layered perovskite Sr₂Nb₂O₇ (Cmc2₁) by DFT (r2SCAN) => unit cell volume 611.9 Å³, number of formula units Z 4, volume per atom 13.91 Å³
In4GaAlN6 (Cm) by GFN1-xTB (tight binding) => unit cell volume (Z = 2) 373.1 Å³, volume per atom 15.55 Å³
monoclinic Ti₂Zr₄N₃ (Cm) by DFT (r2SCAN) => volume of the unit cell 265.4 Å³, number of formula units Z 2
monoclinic Li₇Fe₄S₈ (Cm) by DFT (r2SCAN) => conventional cell volume (38 atoms) 696.9 Å³
monoclinic Sn₂S₃ (C2/m) by DFT (LDA) => conventional cell volume (Z = 2) 215.8 Å³
monoclinic Sr₂Co₂O₅ (Cc) by DFT (r2SCAN) => cell volume (Z = 4) 478.8 Å³
rhombohedral Fe₂S₃ (R-3c) by SevenNet-0 (machine-learned potential) => volume of the conventional unit cell (hexagonal axes) 422.8 Å³, number of formula units Z 6
hexagonal ZrPtAl (P-62m) by DFT (r2SCAN) => volume of the unit cell (Z = 3) 159.6 Å³
rhombohedral Pb₃Zn₂Se₂Te₃ (R3m) by DFT (r2SCAN) => cell volume (hexagonal axes) 1056 Å³, number of atoms in the cell 30
K3P (Fm-3m) by PET-MAD-S 1.6 (machine-learned potential) => cell volume V (Z = 4) 489.6 Å³
tetragonal CdAg₂SnS₄ (I-4) by hybrid DFT (HSE06) => conventional cell volume 397.9 Å³, number of atoms in the cell 16
hexagonal Gd₅Si₃B (P6₃/mcm) by DFT (r2SCAN) => cell volume V (Z = 2) 416.3 Å³